Calculated properties

BiSnNa2 (Pbcm), element: Na by r²SCAN -> mean Na 1s core-level shift due to screening 0.49 eV